Calculated properties

r²SCAN+rVV10 gives Tl2MgSnTe4 (space group I-42m) a lattice contribution to the thermal conductivity at room temperature, maximized over direction (Boltzmann equation, r2SCAN functional) of 0.57 W/(m·K).

r2SCAN meta-GGA gives GeSi₃C₄ (space group I-42m) (temperature: 300, grain: 20) a lattice contribution to the thermal conductivity at room temperature, maximized over direction (Boltzmann equation, r2SCAN functional) of 184.48 W/(m·K), an isotope-pure κph at room temperature, averaged over directions (BTE, r2SCAN) of 226.04 W/(m·K), a relative weight of four-phonon processes in the scattering of heat-conducting phonons at room temperature (r2SCAN Boltzmann transport) of 1.0 %, a phonon mean free path at which the normalized cumulative κL reaches 0.5 (BTE with r2SCAN, T = 300 K) of 684.0 nm, a lattice thermal conductivity κa at room temperature from r2SCAN BTE calculations of 184.48 W/(m·K) and a BTE-calculated b-direction phonon thermal conductivity κph at room temperature in r2SCAN of 184.48 W/(m·K).